Calculated properties

[DFT-r2SCAN] InB5O8(OH)2 [C2, monoclinic], temp. 600 K: a-axis phonon thermal conductivity κph = 7.2 W/m·K, b-direction phonon thermal conductivity kph = 7.3 W/m·K, lattice part of the thermal conductivity along c = 6.5 W/m·K
[DFT-r2SCAN] Ta4FeZn [P4/mcc, tetragonal]: electric field gradient Vzz at Zn = 2.29 ×10²¹ V/m², Zn-site field-gradient asymmetry parameter = 0.00, modulus of the zinc nuclear quadrupole coupling e²Qq/h = 6.76 MHz, highest ν_NQR(Zn) = 2.03 MHz
[r²SCAN+U shifted to the HSE06 gap] TlCrWO6 [P312, trigonal]: refractive index perpendicular to the c axis at 589 nm = 2.58, n (E ∥ c, λ = 589 nm) = 2.48
[DFT-r2SCAN] W5NiIr4 [P4/mmm, tetragonal]: DOS at EF = 0.53 per eV per atom
[DFT-r2SCAN] hexagonal InGaO3 [P6_3/mmc, hexagonal], Ca(In), 1/6 substitution: unit cell dimension a = 3.357 angstrom, lattice constant c = 12.02 angstrom, average bond length at the dopant site (6 nearest neighbors) = 2.342 angstrom, relative change in mean atomic volume = 1.282 %
[r²SCAN with HSE06's shift] amorphous GeTeSe (atomic ratio Ge:Te:Se = 25:46:29) (remark: a learned potential made the glass): index of refraction (n) for 1550 nm light = 3.545
[DFT-PBEsol] Zn5S2Se2Te [I-4m2, tetragonal] (remark: without LO-TO splitting): top zone-centre optical mode = 301 cm-1
[r²SCAN with HSE06 band edges] ZrRu/4H-SiC(0001) contact (remark: this method failed its lab check): Schottky barrier height for electrons = 1.85 eV, Schottky barrier height for holes = 1.29 eV